DFT results

Y5ScWO12 (space group #1) was studied in r2SCAN+rVV10, where its volume of the unit cell (Z = 1) equals 248.4 Å³.